Calculations on AuFeSb4 (010) (P2_1/c, no. 14) (film thickness 6.4 Å) with PBEsol+DMFT yield an electronic heat capacity coefficient γ of 18.264 mJ/(mol K²).
With PBEsol+DMFT, we obtain for Hf2CoAl3 (Cmmm) (on the lattice of Ti2CoAl3) an electronic heat capacity coefficient γ of 13.290 mJ/(mol K²).